Simulation summary

1. SrNdAgSe2S (Cmcm): r2SCAN+rVV10 electron effective mass for density of states calculations 0.72 m_e, conduction band effective density of states Nc at 300 K 1.5e+19 cm^-3, energy separation to the next conduction band 0.24 eV, mh 0.83 m_e, mh* (DOS) 0.92 m_e, NV (300 K) 2.2e+19 cm^-3
2. Ba4YCo3O12 (Cm): r2SCAN+U shifted to the HSE06 gap zero-frequency electronic refractive index 2.44, optical dielectric constant 5.94, refractive index at a wavelength of 589 nm 2.72, static electronic birefringence 0.176, double refraction for 589 nm light 0.236, threshold energy for direct absorption of 1 per micrometer 1.73 eV
3. LiMgPdSn-type CrFeCoGe: PBEsol+DMFT largest paramagnetic-state d-shell local moment at long times 2.240 Bohr magnetons, maximum equal-time d-shell moment 2.806 Bohr magnetons
4. tetragonal LiUCl4 (lithium uranium chloride) (I41/a, #88): r2SCAN+U distance between the nearest lithium and chlorine atoms 2.40 angstrom, distance between the nearest uranium and chlorine atoms 2.87 angstrom
5. trigonal Sn2PtS3Te3 (P3m1, #156): DFT-r2SCAN (remark: doubtful: it includes the strain energy of another functional's geometry) formation enthalpy -0.3 eV per atom
6. orthorhombic Sn2O(CN2) (Pccn, #56), Sn-on-N antisite defect (Sn_N): r2SCAN with HSE06 band edges (1+/3+) thermodynamic transition level above the valence band edge 0.58 eV, (1+/3+) thermodynamic transition level below the conduction band edge 1.41 eV, (0/1+) thermodynamic transition level above the valence band edge 1.10 eV, (0/1+) thermodynamic transition level below the conduction band edge 0.89 eV, (1-/0) thermodynamic transition level above the valence band edge 1.10 eV, (1-/0) thermodynamic transition level below the conduction band edge 0.89 eV
7. hexagonal Pt3CrO8 (platinum chromium oxide) (P63mc, #186): DFT-r2SCAN B0 145 GPa
8. rhombohedral Rh-Pt compound RhPt (R-3m, #166), (01-12) surface: DFT-r2SCAN E_surf 1.9 J/m²
9. cubic Ti-Ta-Nb compound TiTaNb2 (F-43m, #216): DFT-r2SCAN DOS(EF) (with SOC) 1.42 per eV per atom, cohesive energy with SOC 6.17 eV per atom
10. rhombohedral Ca3YRhO6 (calcium yttrium rhodium oxide) (R-3c, #167): DFT-r2SCAN (remark: without LO-TO splitting) top zone-centre optical mode 611 cm⁻¹
11. BaAl(BO3)F2 (P-62c), Si on Al's site: r2SCAN with HSE06 band edges (remark: further charges may be stable) (1-/1+) thermodynamic transition level above the valence band edge 6.45 eV, (1-/1+) thermodynamic transition level below the conduction band edge 1.85 eV
12. tetragonal Cu2BeSiS4 (I-42m, #121), S vacancy (V_S): r2SCAN with HSE06 band edges ZPL for capture of a valence-band hole (initial charge state -1) 1.76 eV, reorganisation energy λ for hole capture by a centre of charge -1 0.68 eV, average phonon energy for hole capture in charge state -1 22 meV, S (Huang–Rhys, lower bound) for h⁺ capture at q = -1 30.5, classical hole capture barrier (q = -1) 0.44 eV, luminescence band maximum for radiative capture of a hole by the defect with charge -1 1.09 eV
13. La2MgGa3Al4 (P-4m2): DFT-r2SCAN reflectivity for light of wavelength 450 nm 59 %, reflectivity for light of wavelength 550 nm 56 %, reflectivity for light of wavelength 633 nm 57 %, reflectivity for light of wavelength 650 nm 58 %
14. trigonal Ca3TeS2 (P-3m1, #164): HSE06+SOC ni(900 K) 1.5e+15 cm^-3
15. trigonal Ni-Ag-In compound Ni5Ag3In4 (P3m1, #156), +1.5% uniaxial strain parallel to [11-20]: DFT-r2SCAN (remark: doubtful) elastic strain energy 0.160 meV atom⁻¹
16. C12H7BrN2O2S (P-1): r2SCAN+rVV10 volume 11 Å³/atom
17. rhombohedral MnSe (manganese selenide) (R-3m, #166): DFT-PBEsol lattice parameter along the a axis 3.750 angstrom, unit-cell edge length c 9.141 angstrom, volumetric mass density 5.993 g/cm³, average nearest-neighbor distance ⟨dNN⟩ 2.647 angstrom [observed: MnSe (Fm-3m): density 5.45 g/cm³]
18. Tl3PaF8 (Pm-3m): DFT-HSE06 calculated direct band gap 4.42 eV, calculated band-gap energy (incl. SOC) 4.25 eV, calculated Eg^dir (with SOC) 4.25 eV
19. tetragonal Sr2Ta2O5N (P4/mmm, #123): DFT-r2SCAN ε′(633 nm) 1.5, imaginary part of the dielectric constant at a wavelength of 633 nm 0.29
20. monoclinic V-W-Mo compound V7W2Mo2 (C2/m, #12): DFT-r2SCAN Js 0.12 T, spin polarization of the density of states at the Fermi level -25 %
21. rhombohedral ScInSe2 (scandium indium selenide) (R3m, #160), conduction electrons: r2SCAN+SOC (remark: The undoped crystal's own electrons and holes change the coefficient by 10 μV/K or more up to 10¹⁹ per cm³ at 300 K, up to 10²⁰ at 600 K and up to 10²⁰ at 900 K, and the second set's often at heavier doping and lower temperature too. Those values hang on the gap, and on giving electrons and holes the same relaxation time. r2SCAN usually makes a gap too narrow. HSE06 gives these bands a gap of 0.36 eV) largest ratio of power factor to scattering time at 300 K 13 ×10¹⁰ W/(m K² s), largest ratio of power factor to scattering time at 600 K 33 ×10¹⁰ W/(m K² s), largest ratio of power factor to scattering time at 900 K 51 ×10¹⁰ W/(m K² s)
22. Pt3Ge (I4/mcm), (112) surface: DFT-r2SCAN electron work function 5.1 eV
23. orthorhombic Rb2MnZrS4 (rubidium manganese zirconium sulfide) (Fddd, #70): r2SCAN+rVV10 formation energy relative to the convex hull 112 meV atom⁻¹, cohesive energy (E_coh) 4.41 eV per atom, volumetric mass density 3.05 g/cm³
24. monoclinic Rb3Ce2AcSe6 (rubidium cerium actinium selenide) (C2/m, #12): DFT-HSE06 calculated Eg 3.1 eV
25. rhombohedral In7As4Sb3 (R3m, #160): DFT-PBEsol volume 31 Å³/atom
26. tetragonal SrRhO (strontium rhodium oxide) (P42/mmc, #131): LAK (remark: doubtful: it includes the strain energy of another functional's geometry) formation enthalpy -1.5 eV per atom
27. rhombohedral SrMgSe2 (strontium magnesium selenide) (R-3m, #166), La at the Sr position (La_Sr), 1 in every 7 substituted: DFT-r2SCAN lattice parameter along the a axis 4.141 angstrom, unit-cell edge length c 20.38 angstrom, mean dopant–neighbour distance over the 6 closest atoms 3.037 angstrom, ΔV/V (per-atom volumes) -0.637 %
28. cubic Ba2NbWO6 (barium niobium tungsten oxide) (Fm-3m, #225): r2SCAN+U spacing between the uppermost valence band and the next one of like spin 0.45 eV
29. monoclinic La-Rh-Pt compound La2RhPt (P21/m, #11): DFT-r2SCAN mean Bader effective charge QB of La 1.40 e, mean Bader effective charge QB of Rh -1.31 e, mean Bader effective charge QB of Pt -1.50 e
30. CuZn2GaTe4 (I-42m): r2SCAN+rVV10 one-dimensional rms displacement of Cu atoms at 0 K 0.052 angstrom, one-dimensional rms displacement of Zn atoms at 0 K 0.049 angstrom, one-dimensional rms displacement of Ga atoms at 0 K 0.045 angstrom, one-dimensional rms displacement of Te atoms at 0 K 0.039 angstrom
31. trigonal CaTiTeO6 (P312, #149), Ti-on-Te antisite defect (Ti_Te): DD-RSH-CAM (2-/0) thermodynamic transition level above the valence band edge 2.94 eV, (2-/0) thermodynamic transition level below the conduction band edge 3.06 eV
32. Y4RhCu3 (Pmm2): DFT-r2SCAN B0 77 GPa